First-principles data

Compound; Symmetry; System; Theory; Remark; Result
melilite-type Ba2ZnGe2OS6(100) slab; -; top layer S, then Ba; r2SCAN meta-GGA; -; computed gap at face 2.05 eV
La3CuIn3Ge2; P-62m; -; r2SCAN meta-GGA; -; "absorption of a small sphere in water (400 to 700 nm) 13 μm²/μm³; absorption of a small sphere in water (700 to 1350 nm) 4.3 μm²/μm³"
CrNi2Ga; Pm-3m; -; r2SCAN meta-GGA; not the ground state; "density of states within about 0.4 eV of the Fermi level 0.797 states/eV per atom; spin polarisation near the Fermi level 10.53 %; largest spin moment on one atom 2.899 μB"
Ni(NO3)2; P21/c; -; r2SCAN+U; -; "largest atomic moment 1.71 μB; magnetisation 0.00 T; lead of parallel spins over the best other order -1 meV per magnetic atom"
Fr2CeAg2Te4; C2/m; -; r2SCAN+rVV10; -; energy of formation -1.0 eV per atom
non-crystalline Ti–La–O (31.1 at.% Ti, 2.7 at.% La and 66.2 at.% O); -; -; r2SCAN+rVV10; a learned potential made the glass; "harmonic heat capacity (500 K) 0.753 J/(g K); harmonic heat capacity (600 K) 0.781 J/(g K)"
GaHfTe; P4/nmm; -; r2SCAN meta-GGA; -; energy of formation -0.6 eV per atom
SrIrAl6; P4/mmm; -; r2SCAN meta-GGA; -; states at the Fermi level 0.32 per eV per atom
GeVO4; I-4; -; r2SCAN+U; -; "vibrational free energy (50 K) 75 meV/atom; vibrational free energy (100 K) 73 meV/atom; vibrational free energy (200 K) 62 meV/atom; vibrational free energy (298 K) 44 meV/atom; vibrational free energy (600 K) -44 meV/atom; vibrational free energy (1000 K) -215 meV/atom"
Y3Pd3Cu; Imm2; -; r2SCAN meta-GGA; -; "mean Bader basin volume (Y) 16.1 Å³; mean Bader basin volume (Pd) 27.0 Å³; mean Bader basin volume (Cu) 19.0 Å³"
AgAuNiSn; P3m1; -; WC; -; "density of states within about 0.2 eV of the Fermi level 0.403 states/eV per atom; mean Fermi velocity 5.842 10⁵ m/s"
RuRhInSn; Pmmm; -; r2SCAN meta-GGA; -; "field gradient Vzz (Ru) -2.61 ×10²¹ V/m²; field gradient's asymmetry (Ru) 0.82; quadrupole coupling size (Ru) 29.0 MHz; highest NQR line (Ru) 7.90 MHz; field gradient Vzz (Rh) 1.55 ×10²¹ V/m²; field gradient's asymmetry (Rh) 0.58"
SnNbMoO6; P42nm; at 300 K; r2SCAN+U; -; "frequency below which heat is carried (50%) 77 cm-1; frequency below which heat is carried (90%) 206 cm-1"
Ba3MgTl; Pmc21; -; r2SCAN+rVV10; -; "shear modulus 6 GPa; Young's modulus 17 GPa"
C14H18Br2At2N2; P-1; -0.75% uniaxial strain along [100]; DFT (PBEsol); doubtful: the cell isn't fully relaxed; "hole mass (harmonic mean over directions) 4.060 m_e; energy relative to the unstrained cell 0.014 meV/atom; uniaxial stress, positive in tension 0.001 GPa"
Cs2RbLaCl6; C2/m; -; r2SCAN+rVV10; -; "energy above hull 45 meV/atom; cohesive energy 3.98 eV/atom; density 3.11 g/cm³"
Er4Rh7Sb6; Im-3m; -; r2SCAN meta-GGA; -; "elastic constant (C11) 208 GPa; elastic constant (C12) 100 GPa; elastic constant (C44) 66.8 GPa"
C14H24Ge2; C2/m; -; r2SCAN+D3(BJ); -; volume 10 Å³ per atom
ScInHfS5; C2/c; -; r2SCAN+rVV10; -; net moment 0.0 μB per atom
Hf2CuSn; P4/mmm; -; optPBE-vdW; -; energy of formation -0.2 eV per atom
TaSe; P1; -; r2SCAN+rVV10; the magnetic order is undecided; net moment 0.0 μB per atom
Ta5Ru6Ge; Immm; -; r2SCAN meta-GGA; -; "plasma frequency 3.20 eV; rms Fermi velocity 2.72 ×10⁵ m/s; resistivity times mean free path 14.4 ×10⁻¹⁶ Ω m²; lowest plasma frequency 2.70 eV; highest plasma frequency 3.92 eV; resistivity times mean free path along best axis 10.0 ×10⁻¹⁶ Ω m²"
Ca2MgBiSb; Cmc21; p-type transport; r2SCAN + spin-orbit coupling; The undoped crystal's own electrons and holes change the coefficient by 10 μV/K or more up to 10¹⁹ per cm³ at 600 K and up to 10¹⁹ at 900 K, and the second set's often at heavier doping and lower temperature too. Those values hang on the gap, and on giving electrons and holes the same relaxation time. r2SCAN usually makes a gap too narrow. HSE06 gives these bands a gap of 0.35 eV; "highest power factor over relaxation time (300 K) 2.2 ×10¹⁰ W/(m K² s); highest power factor over relaxation time (600 K) 8.0 ×10¹⁰ W/(m K² s); highest power factor over relaxation time (900 K) 16 ×10¹⁰ W/(m K² s)"
BiSb; Imm2; -; HSE06 hybrid DFT; -; computed band gap 0.0 eV